Calculated properties

Ti<sub>2</sub>Ni<sub>2</sub>GaBi (I-42d) by r2SCAN meta-GGA → mean atoms-in-molecules (AIM) charge on Ti 1.39 e, mean atoms-in-molecules (AIM) charge on Ni -1.06 e, mean atoms-in-molecules (AIM) charge on Ga -0.17 e, mean atoms-in-molecules (AIM) charge on Bi -0.48 e
SrHfRh2 (P4/mmm) by r2SCAN meta-GGA → mean atoms-in-molecules (AIM) charge on Sr 1.21 e, mean atoms-in-molecules (AIM) charge on Hf 1.68 e, mean atoms-in-molecules (AIM) charge on Rh -1.45 e
Zr<sub>2</sub>MnOs<sub>3</sub> (R-3m) by r2SCAN meta-GGA → mean atoms-in-molecules (AIM) charge on Zr 1.63 e, mean atoms-in-molecules (AIM) charge on Mn 0.37 e, mean atoms-in-molecules (AIM) charge on Os -1.21 e
LaYAu<sub>2</sub> (P4/mmm) by r2SCAN meta-GGA → mean atoms-in-molecules (AIM) charge on La 1.44 e, mean atoms-in-molecules (AIM) charge on Y 1.75 e, mean atoms-in-molecules (AIM) charge on Au -1.60 e
Sr<sub>4</sub>AlSb<sub>4</sub> (P4<sub>2</sub>/nmc) by r²SCAN+rVV10 → mean atoms-in-molecules (AIM) charge on Sr 1.41 e, mean atoms-in-molecules (AIM) charge on Al 1.57 e, mean atoms-in-molecules (AIM) charge on Sb -1.81 e
MgPdPt<sub>3</sub> (P2<sub>1</sub>/m) by r2SCAN meta-GGA → mean atoms-in-molecules (AIM) charge on Mg 1.64 e, mean atoms-in-molecules (AIM) charge on Pd -0.25 e, mean atoms-in-molecules (AIM) charge on Pt -0.46 e
FeSn(BO3)2 (P-1) by r²SCAN+U → mean atoms-in-molecules (AIM) charge on Fe 1.55 e, mean atoms-in-molecules (AIM) charge on Sn 2.65 e, mean atoms-in-molecules (AIM) charge on B 2.42 e, mean atoms-in-molecules (AIM) charge on O -1.51 e
magnesium cobalt pyrophosphate (P2<sub>1</sub>/c) by r²SCAN+U → mean atoms-in-molecules (AIM) charge on Mg 1.78 e, mean atoms-in-molecules (AIM) charge on Co 1.51 e, mean atoms-in-molecules (AIM) charge on P 3.90 e, mean atoms-in-molecules (AIM) charge on O -1.58 e
YRh<sub>6</sub>Ga<sub>5</sub> (Cmmm) by r2SCAN meta-GGA → mean atoms-in-molecules (AIM) charge on Y 1.60 e, mean atoms-in-molecules (AIM) charge on Rh -0.72 e, mean atoms-in-molecules (AIM) charge on Ga 0.55 e
Rb<sub>3</sub>NaCu<sub>2</sub>P<sub>2</sub> (Pm) by r²SCAN+rVV10 → mean atoms-in-molecules (AIM) charge on Rb 0.71 e, mean atoms-in-molecules (AIM) charge on Na 0.80 e, mean atoms-in-molecules (AIM) charge on Cu -0.10 e, mean atoms-in-molecules (AIM) charge on P -1.38 e
La<sub>2</sub>RuRh<sub>3</sub>Si<sub>4</sub> (P-4m2) by r2SCAN meta-GGA → mean atoms-in-molecules (AIM) charge on La 1.58 e, mean atoms-in-molecules (AIM) charge on Ru -0.95 e, mean atoms-in-molecules (AIM) charge on Rh -0.99 e, mean atoms-in-molecules (AIM) charge on Si 0.19 e
RbTlAsS<sub>3</sub> (C2/m) by r²SCAN+rVV10 → mean atoms-in-molecules (AIM) charge on Rb 0.82 e, mean atoms-in-molecules (AIM) charge on Tl 0.58 e, mean atoms-in-molecules (AIM) charge on As 0.95 e, mean atoms-in-molecules (AIM) charge on S -0.78 e
Ta5RhPt4 (P4/mmm) by r2SCAN meta-GGA → mean atoms-in-molecules (AIM) charge on Ta 1.15 e, mean atoms-in-molecules (AIM) charge on Rh -1.06 e, mean atoms-in-molecules (AIM) charge on Pt -1.17 e
Hf2Pd9Zn (P4/mmm) by r2SCAN meta-GGA → mean atoms-in-molecules (AIM) charge on Hf 1.85 e, mean atoms-in-molecules (AIM) charge on Pd -0.47 e, mean atoms-in-molecules (AIM) charge on Zn 0.52 e
TbPt2Sn (P63/mmc) by r2SCAN meta-GGA → mean atoms-in-molecules (AIM) charge on Tb 1.73 e, mean atoms-in-molecules (AIM) charge on Pt -1.18 e, mean atoms-in-molecules (AIM) charge on Sn 0.63 e
RbAuF<sub>6</sub> (R-3) by r2SCAN meta-GGA → mean atoms-in-molecules (AIM) charge on Rb 0.94 e, mean atoms-in-molecules (AIM) charge on Au 2.21 e, mean atoms-in-molecules (AIM) charge on F -0.53 e
Cs<sub>2</sub>RbScF<sub>6</sub> (I4/m) by r2SCAN meta-GGA → mean atoms-in-molecules (AIM) charge on Cs 0.92 e, mean atoms-in-molecules (AIM) charge on Rb 0.90 e, mean atoms-in-molecules (AIM) charge on Sc 2.23 e, mean atoms-in-molecules (AIM) charge on F -0.83 e
Ca2LaTaO6 (Pc) by r2SCAN meta-GGA → mean atoms-in-molecules (AIM) charge on Ca 1.59 e, mean atoms-in-molecules (AIM) charge on La 2.14 e, mean atoms-in-molecules (AIM) charge on Ta 2.99 e, mean atoms-in-molecules (AIM) charge on O -1.38 e
TiIrPdGa (I-4m2) by r2SCAN meta-GGA → mean atoms-in-molecules (AIM) charge on Ti 1.53 e, mean atoms-in-molecules (AIM) charge on Ir -1.30 e, mean atoms-in-molecules (AIM) charge on Pd -0.63 e, mean atoms-in-molecules (AIM) charge on Ga 0.40 e
Y<sub>3</sub>Mg<sub>4</sub>Pd<sub>4</sub> (Immm) by r2SCAN meta-GGA → mean atoms-in-molecules (AIM) charge on Y 1.65 e, mean atoms-in-molecules (AIM) charge on Mg 1.40 e, mean atoms-in-molecules (AIM) charge on Pd -2.64 e
ScAlSi (Cmcm) by r2SCAN meta-GGA → mean atoms-in-molecules (AIM) charge on Sc 1.48 e, mean atoms-in-molecules (AIM) charge on Al 1.01 e, mean atoms-in-molecules (AIM) charge on Si -2.50 e
YCu<sub>2</sub>Ga<sub>5</sub> (Immm) by r2SCAN meta-GGA → mean atoms-in-molecules (AIM) charge on Y 1.70 e, mean atoms-in-molecules (AIM) charge on Cu -0.56 e, mean atoms-in-molecules (AIM) charge on Ga -0.11 e
K<sub>9</sub>Eu<sub>3</sub>Si<sub>12</sub>O<sub>32</sub>F<sub>2</sub> (P-1) by r2SCAN meta-GGA → mean atoms-in-molecules (AIM) charge on K 0.88 e, mean atoms-in-molecules (AIM) charge on Eu 2.20 e, mean atoms-in-molecules (AIM) charge on Si 3.33 e, mean atoms-in-molecules (AIM) charge on O -1.65 e, mean atoms-in-molecules (AIM) charge on F -0.88 e
C<sub>7</sub>H<sub>8</sub>N<sub>2</sub>OS (P2<sub>1</sub>/c) by r²SCAN+rVV10 → mean atoms-in-molecules (AIM) charge on C 0.43 e, mean atoms-in-molecules (AIM) charge on H 0.08 e, mean atoms-in-molecules (AIM) charge on O -1.19 e, mean atoms-in-molecules (AIM) charge on N -1.27 e, mean atoms-in-molecules (AIM) charge on S 0.10 e
La<sub>4</sub>PtGa (P2<sub>1</sub>/m) by r2SCAN meta-GGA → mean atoms-in-molecules (AIM) charge on La 0.97 e, mean atoms-in-molecules (AIM) charge on Pt -2.12 e, mean atoms-in-molecules (AIM) charge on Ga -1.76 e
Sr<sub>5</sub>Ga<sub>2</sub>N<sub>4</sub> (Cmce) by r2SCAN meta-GGA → mean atoms-in-molecules (AIM) charge on Sr 1.38 e, mean atoms-in-molecules (AIM) charge on Ga 0.39 e, mean atoms-in-molecules (AIM) charge on N -1.84 e
NaLi2PO4 (Pnma) by r2SCAN meta-GGA → mean atoms-in-molecules (AIM) charge on Na 0.88 e, mean atoms-in-molecules (AIM) charge on Li 0.90 e, mean atoms-in-molecules (AIM) charge on P 3.87 e, mean atoms-in-molecules (AIM) charge on O -1.64 e
Bi<sub>2</sub>O<sub>3</sub>(SeO<sub>4</sub>) (P1) by r2SCAN meta-GGA → mean atoms-in-molecules (AIM) charge on Bi 2.20 e, mean atoms-in-molecules (AIM) charge on Se 2.94 e, mean atoms-in-molecules (AIM) charge on O -1.05 e
AgZn<sub>8</sub> (C2/m) by r2SCAN meta-GGA → mean atoms-in-molecules (AIM) charge on Ag -0.39 e, mean atoms-in-molecules (AIM) charge on Zn 0.05 e
AgPd<sub>4</sub>O<sub>8</sub> (R-3m) by r2SCAN meta-GGA → mean atoms-in-molecules (AIM) charge on Ag 0.84 e, mean atoms-in-molecules (AIM) charge on Pd 1.41 e, mean atoms-in-molecules (AIM) charge on O -0.81 e
TiFeGe<sub>2</sub> (P4/nmm) by r2SCAN meta-GGA → mean atoms-in-molecules (AIM) charge on Ti 1.34 e, mean atoms-in-molecules (AIM) charge on Fe 0.13 e, mean atoms-in-molecules (AIM) charge on Ge -0.73 e
sodium dineptunate (P2<sub>1</sub>/c) by r²SCAN+U → mean atoms-in-molecules (AIM) charge on Na 0.91 e, mean atoms-in-molecules (AIM) charge on Np 2.85 e, mean atoms-in-molecules (AIM) charge on O -1.07 e